compound; space group; theory; result
ordered In0.6Al0.4As0.4Sb0.6; R3m; DFT (PBE); "unit-cell volume (hexagonal axes, 30 atoms) 932.6 Å³; volume per atom 31.09 Å³"
MnFe2GeO6; R-3; r²SCAN+U; "unit-cell volume (hexagonal axes) 619.8 Å³; number of formula units Z 6"
BaPbTe2; R-3m; MS1; "unit-cell volume (hexagonal axes) 472.4 Å³; number of atoms in the cell 12; volume per atom 39.37 Å³"
HgIn; R-3m; DFT (PBEsol); unit-cell volume (hexagonal axes, Z = 3) 147.6 Å³
CuPt-ordered Ga2PAs; -; DFT (PBE); "unit-cell volume (hexagonal axes) 266.9 Å³; number of formula units Z 3"
Mo2WB6; R-3m; DFT (PBEsol); unit-cell volume (hexagonal axes, Z = 3) 234.1 Å³
Na2MnTiS4; P2/m; HSE06 hybrid DFT; "unit-cell volume (8 atoms) 151.9 Å³; volume per atom 18.99 Å³"
ScBiH2ClI3; P3m1; HSE06+D3; "unit-cell volume 392.4 Å³; number of formula units Z 2"